First-principles data

| formula | symmetry | method | AFQMC atomization energy per atom [eV atom⁻¹] | proportion of the cohesion energy arising from correlation effects [%] |
|---|---|---|---|---|
| K3Cu3As2 | R-3m, #166 | AFQMC on cohesion (with the RPA's size correction) | 2.781 | 59 |